## TiTeSe (P3m1)
optB86b-vdW results
volume of the unit cell (Z = 2): 148.3 Å³
volume per atom: 24.71 Å³

## InGa2AlSe6 (R3)
PBEsol results
volume of the unit cell (hexagonal axes): 661.5 Å³
number of atoms in the cell: 30
volume per atom: 22.05 Å³

## Fe3NiP (Pm-3m)
PBEsol results
volume of the unit cell: 67.55 Å³
number of formula units Z: 1
volume per atom: 13.51 Å³

## Zr3AlC2 MAX phase (P63/mmc)
PBE results
volume of the unit cell: 192.4 Å³
number of atoms in the cell: 12

## BiInO2 (P63/mmc)
r2SCAN results
volume of the unit cell (8 atoms): 134.3 Å³

## Co2Ti3O8 (C2/m)
SevenNet-l3i5 (machine-learned potential) results
volume of the unit cell: 294.6 Å³
number of formula units Z: 2

## Sc6AsSe5 (C2/m)
r2SCAN results
volume of the unit cell (Z = 2): 491.5 Å³
volume per atom: 20.48 Å³

## caesium iodide (Fm-3m)
PET-MAD-S 1.6 (machine-learned potential) results
volume of the unit cell: 468.8 Å³
number of atoms in the cell: 8

## AsTe2 (C2/m)
r2SCAN+rVV10 results
volume of the unit cell (12 atoms): 376.1 Å³

## niobium(IV) oxide (C2/m)
r2SCAN results
volume of the unit cell: 206.8 Å³
number of formula units Z: 6

## Sr3GaO (Pm-3m)
PBEsol results
volume of the unit cell (5 atoms): 130.2 Å³
volume per atom: 26.04 Å³

## Cd3Zn5S5Se3 (Cm)
PET-MAD-S 1.6 (machine-learned potential) results
volume of the unit cell (32 atoms): 729.4 Å³